Computed values

| crystal | space group | theory | total magnetic moment per atom [μB per atom] |
|---|---|---|---|
| triclinic Cr3 Mn3 O16 V2 | P1 | r2SCAN+U | 0.71 |
| trigonal Ag1 Cl6 Mo1 Na1 | P-31c | r2SCAN+U | 0.22 |